Computed values

dicalcium stannide (Ca2Sn) (P-62m, No. 189) | r2SCAN | cell volume (Z = 3): 291.1 Å³
Al4As2GaP3 (R3m, No. 160) | MACE-MPA-0 (machine-learned potential) | unit-cell volume (hexagonal axes): 651.8 Å³ | number of formula units Z: 3 | volume per atom: 21.73 Å³
N2SeTh2 (P-3m1, No. 164) | PBE | unit-cell volume: 101.9 Å³ | number of atoms in the cell: 5 | volume per atom: 20.37 Å³
Ca2RhCuGa (Imm2) | HSE06 | unit cell volume (Z = 2): 210.5 Å³